First-principles data

BeZnSi2N4 (space group I-4), zinc-site vacancy; r2SCAN with HSE06 band edges; E(−/2−) - E_VBM 2.20 eV; E_CBM - E(−/2−) 2.58 eV
a-Ta2O5, selenium-on-oxygen substitution, avg. over sites; r2SCAN (remark: the same calculation in HSE06 failed its lab check; a learned potential made the glass); E(2+/+) - E_VBM 2.30 eV; E(+/0) - E_VBM 1.56 eV; acceptor ionization energy (0/−) 3.70 eV; E(2+/0) - E_VBM 1.93 eV
Mg6CdZnO8 (magnesium cadmium zinc oxide) (space group P4/mmm), lithium-on-zinc substitution; r2SCAN with HSE06 band edges; acceptor ionization energy (0/−) 0.04 eV; E_CBM - E(0/−) 2.92 eV
HfO2 (space group Pca21), Ti on Hf's site; HSE06; E(2+/0) - E_VBM 0.89 eV; E_CBM - E(2+/0) 5.19 eV; acceptor ionization energy (0/−) 3.58 eV; E_CBM - E(0/−) 2.51 eV; E(−/2−) - E_VBM 5.05 eV; E_CBM - E(−/2−) 1.03 eV
Ge5Si11 (space group Cm), interstitial H; r2SCAN with HSE06 band edges; E(+/−) - E_VBM 0.61 eV; E_CBM - E(+/−) 0.44 eV
ordered Hf0.5Zr0.5O2 (space group Pc), tantalum-on-hafnium substitution next to an yttrium-on-hafnium substitution, alloy with ordered site occupancy; HSE06 (remark: some electrons of Ta_Hf–Y_Hf(-4) may be the host's own); E(−/4−) - E_VBM 5.23 eV; E_CBM - E(−/4−) 0.35 eV
cubic BaF2, barium self-interstitial; r2SCAN with HSE06 band edges (remark: further charges may be stable); E(2+/+) - E_VBM 7.04 eV; E_CBM - E(2+/+) 1.73 eV; E(+/0) - E_VBM 7.57 eV; donor ionization energy (+/0) 1.20 eV
AlF3 (aluminum fluoride) (space group Cmcm), fluorine self-interstitial; HSE06; E(+/0) - E_VBM 0.59 eV; donor ionization energy (+/0) 9.66 eV; acceptor ionization energy (0/−) 5.88 eV; E_CBM - E(0/−) 4.37 eV